Computed values

TiAgGe2 [P4/nmm] by DFT-PBEsol → cell volume V 129.0 Å³, number of formula units Z 2
MoN (molybdenum mononitride) [P63/mmc, No. 194] by SevenNet-0 (machine-learned potential) → volume of the conventional unit cell (8 atoms) 81.79 Å³
BeB2O4 [Pmn21, No. 31] by DFT-r2SCAN → unit cell volume (14 atoms) 97.58 Å³
RbCuZrSe3 [Cmcm, No. 63] by revTPSS → conventional cell volume (Z = 4) 607.9 Å³
Rb2KTaSe4 [C2/c, No. 15] by DFT-r2SCAN → unit-cell volume (32 atoms) 1236 Å³
BiFeSe [Pbca, No. 61] by DFT-r2SCAN → unit cell volume (24 atoms) 540.2 Å³
ZrTi2Sb [P42/mmc] by DFT-r2SCAN → volume of the unit cell 155.2 Å³, number of formula units Z 2, volume per atom 19.40 Å³
RbFeSe2 [C2/c, No. 15] by DFT-PBEsol → volume of the conventional unit cell (Z = 4) 443.8 Å³, volume per atom 27.74 Å³